Computed values

r2SCAN + SOC run on CuAl(SO4)2 (C2/m, no. 12), n-type carriers finished: Seebeck coefficient at 600 K and a carrier concentration of 1e+18 cm⁻³ = -528 uV/K, Seebeck coefficient at 600 K and a carrier concentration of 1e+19 cm⁻³ = -332 uV/K, Seebeck coefficient at 600 K and a carrier concentration of 1e+20 cm⁻³ = -150 uV/K, Seebeck coefficient at 600 K and a carrier concentration of 1e+21 cm⁻³ = -38 uV/K
r2SCAN+rVV10 run on K2Nb3Cl9 (C2/m, no. 12) finished: elastic constant C46 = -0.7 GPa
r2SCAN+rVV10 run on a-In0.61Ga0.26Sn0.13O1.565 (remark: a learned potential made the glass) finished: isochoric specific heat capacity from harmonic phonons at 500 K = 0.449 J/g·K, isochoric specific heat capacity from harmonic phonons at 600 K = 0.463 J/g·K
DFT-r2SCAN run on GdP5 (P21/m, no. 11) finished: crystal elongation from the Wulff construction = 1.01, flatness of the equilibrium crystal shape = 1.262, surface area fraction of the dominant form on the equilibrium crystal shape = 20 %, Wulff-averaged surface energy = 0.81 J m-2, formation energy at a particle size of 5 nm = -0.504 eV per atom, equilibrium crystal shape (ECS) sphericity Ψ = 0.94
DFT-PBEsol run on AuIrS2 (R-3m, no. 166) finished: calculated minimum vertical band gap = 1.345 eV
DFT-r2SCAN run on ZrCu2P2 (P-3m1) finished: shear modulus μ = 67.0 GPa, modulus of elasticity in tension = 173 GPa, ν = 0.29, volumetric mass density = 6.04 g/cm^3, modulus of hydrostatic compression = 138 GPa, universal elastic anisotropy index = 0.55
DFT-PBEsol run on Ni2SnSb (R-3m) finished: lowest ω_opt(Γ) (< 0 if imaginary) = 106.0 cm^-1
DFT-r2SCAN run on Pt3In4 (R-3m, no. 166) finished: calculated energy band gap = 0.00 eV